- Au4Ag3CdIn [P1, no. 1]: HSE calculated band gap 0.00 eV
- SrMgZnGa2 [I-4m2, no. 119], at 2 GPa: HSE calculated band gap 0.00 eV
- Pd6SiSb [P4/mmm, no. 123], in the unit cell of Ni6SiSb: GGA-PBEsol calculated band gap 0.00 eV
- CaPdBi [Pnma, no. 62], (100) surface plane, t_film = 11.1 Å: HSE calculated band gap 0.00 eV
- PbCdSTe [R3m, no. 160], (11-20) surface plane, t_film = 4.2 Å: GGA-PBEsol calculated band gap 1.59 eV
- LiB2PO6 [C2/c, no. 15]: HSE calculated band gap 8.90 eV
- Cs2KPuCl6 [P2_1/c, no. 14]: r2SCAN+rVV10 calculated band gap 1.16 eV
- BaSr2WN4 [Pmn2_1, no. 31]: r²SCAN calculated band gap 2.47 eV
- cadmium(II) bromide (CdBr2) [R-3m, no. 166]: r2SCAN+D3(BJ) calculated band gap 3.50 eV
- BaHOBr [P6_3mc, no. 186]: r²SCAN calculated band gap 5.15 eV
- K3Ag3HgBr8 [R-3m, no. 166]: r2SCAN+rVV10 calculated band gap 1.78 eV
- Li8Sr3Ca3Si4N12 [P2, no. 3]: r²SCAN calculated band gap 2.65 eV
- Zr4Co4AlGa [C2/m, no. 12]: r²SCAN calculated band gap 0.00 eV
- gold dichloride (AuCl2) [P-1, no. 2]: HSE calculated band gap 1.42 eV
- Tl2CuPu3O12 [C2/m, no. 12]: HSE calculated band gap 2.37 eV
- AlWO4 [Cmmm], no spin: r²SCAN calculated band gap 0.00 eV
- CoCrF7 [P1, no. 1]: r2SCAN+U+rVV10 calculated band gap 1.22 eV
- FeCoF6 [R-3, no. 148]: HSE calculated band gap 3.88 eV
- K3CeY3Se8 [R-3m]: HSE calculated band gap 2.01 eV
- BaNiF4 [Cmc21]: PBE+U calculated band gap 5.41 eV
- Ra2YbB6O12 [R-3, no. 148]: HSE calculated band gap 1.54 eV
- MgScTiCSn [Pmmm, no. 47]: HSE calculated band gap 0.00 eV
- Ni7Cu2 [P-31m, no. 162], (11-20) surface plane, t_film = 6.4 Å: HSE calculated band gap 0.00 eV
- Zr2MnRh [P4/mmm, no. 123], (110) surface plane, t_film = 4.5 Å: HSE calculated band gap 0.00 eV